Calculations on NiTi3O (space group Cmcm) with GGA-PBEsol yield a shear elastic modulus of 92 GPa and an E of 237 GPa.

Calculations on Pb5ZnSe6 (space group C2/m) with r²SCAN yield an E_form of -0.6 eV atom⁻¹.

Calculations on BaSe2S (space group P-421m) with the RPA on formation and cohesion (on r2SCAN's orbitals) yield an E_coh (RPA) of 3.55 eV atom⁻¹ and a formation energy in the random phase approximation of -1.23 eV atom⁻¹.

With r2SCAN+rVV10, we obtain for In2AgTe3At (space group Cm) a me* of 0.18 m₀.

Calculations on SnCrS2 (space group C2/m) with r²SCAN yield a density of states at the Fermi level with spin-orbit coupling of 0.19 per eV per atom.

With r2SCAN+rVV10, we obtain for BaNaAs2 (space group Pnma) an ε2 at 0.5 eV excluding the intraband (Drude) term of 2.5, an ε2 at 0.75 eV excluding the intraband (Drude) term of 1.9, an ε2 at 1 eV excluding the intraband (Drude) term of 1.9, an ε2 at 1.25 eV excluding the intraband (Drude) term of 3.5, an ε2 at 1.5 eV excluding the intraband (Drude) term of 3.4 and an ε2 at 2 eV excluding the intraband (Drude) term of 2.4.

With r²SCAN, we obtain for Mg2HfPd3 (space group Cmmm) an ε2 at 3 eV excluding the intraband (Drude) term of 7.0 and an ε2 at 5 eV excluding the intraband (Drude) term of 6.5.

Calculations on IrCaP (space group P213) with r²SCAN yield an ε2 at 0.5 eV excluding the intraband (Drude) term of 22, an ε2 at 0.75 eV excluding the intraband (Drude) term of 23, an ε2 at 1 eV excluding the intraband (Drude) term of 28, an ε2 at 1.25 eV excluding the intraband (Drude) term of 29, an ε2 at 1.5 eV excluding the intraband (Drude) term of 18 and an ε2 at 2 eV excluding the intraband (Drude) term of 17.

Calculations on Ba2Cu2P2Te2O13 (space group C2/c) with r²SCAN yield an energy above the convex hull of 0.0 meV/atom, an atomisation energy per atom of 4.90 eV atom⁻¹, a mass density of 5.22 g/cm^3 and an E_form (SOC) of -2.037 eV atom⁻¹.

With r2SCAN shifted to the HSE06 gap, we obtain for PtZn3Sm4Ba4O15 (space group P63mc) a static refractive index n(0) of 2.04, a high-frequency dielectric constant of 4.18, a refractive index n (λ = 589 nm) of 2.09, a long-wavelength Δn of 0.016, a birefringence value (Δn) at λ = 589 nm of 0.017 and an Abbe number (νd) of 32.

Calculations on SrGe5 (space group Imma) with r²SCAN yield a resistivity–mean free path product along the worst axis of 77.6 ×10⁻¹⁶ Ω m².

With r2SCAN+U, we obtain for ZrFe2O5 (space group Cmcm) (absolute temperature 600 K) a wavenumber below which vibrational modes carry 50% of the heat current of 59 cm-1 and a wavenumber below which vibrational modes carry 90% of the heat current of 272 cm-1.